DFT results

At the r2SCAN meta-GGA level, intermetallic CaAg₃Al₅ [Cmcm, No. 63] shows a Ca-3d N(E_F) per eV per Ca atom of 0.27, an Ag-4d N(E_F) per eV per Ag atom of 0.043 and an Al-3p N(E_F) per eV per Al atom of 0.26.
According to r2SCAN + SOC, electron carriers in Al17 N3 O21 [P1, No. 1] has a Seebeck coefficient at 900 K and a carrier concentration of 1e+18 cm⁻³ of -516 μV/K, a Seebeck coefficient at 900 K and a carrier concentration of 1e+19 cm⁻³ of -320 μV/K and a Seebeck coefficient at 900 K and a carrier concentration of 1e+20 cm⁻³ of -142 μV/K.
According to r2SCAN+rVV10 with HSE06 band edges, Cmcm Sr₃Sn₂O₇ (100)/Fm-3m MgS (100) has a valence-band offset (Sr₃Sn₂O₇ minus MgS) of -1.95 eV and a conduction-band offset (Sr₃Sn₂O₇ minus MgS) of -1.65 eV.
At the r2SCAN meta-GGA level, Ca₃F₇ (calcium fluoride) [C2/m, No. 12] shows an E_VBM − E_VBM(opposite spin) of 0.01 eV and an energy separation between the spin-up and spin-down conduction band minima of 6.71 eV.
At the r2SCAN+rVV10 shifted to the HSE06 gap level, C₁₇H₁₅ClCuN₂O₂ [P-1, No. 2] shows a principal refractive index at 589 nm (26° from a) of 1.58, a refractive index at 589 nm for light polarized at 37° to b of 1.99 and a n(589 nm) at 40° from c of 2.13.
At the HSE06 hybrid DFT level, a fluorine interstitial paired with a fluorine interstitial in fluorite CaF₂ shows an association energy (energy cost of separating the pair) for E_F at midgap of -0.21 eV, an association energy (energy cost of separating the pair) for E_F at the CBM of -0.21 eV and an association energy (energy cost of separating the pair) for neutral defects of 0.15 eV.
At the r2SCAN+D3(BJ) level, substitutional fluorine on the oxygen site (2-fold site) in MgMoO₄ (magnesium molybdenum oxide) [C2/c, No. 15] (1 in 24) (remark: doubtful: a label or description may not fit the structure that was computed) shows a mean dopant–nearest-neighbour distance of 1.966 angstrom.
According to r2SCAN+rVV10, ErPuI6 [R-3] (remark: 4f levels left out) has an E_hull of 58 meV/atom, a theoretical density of 5.88 g cm⁻³ and a non-4f contribution to the total magnetic moment of 0.00 μB per formula unit.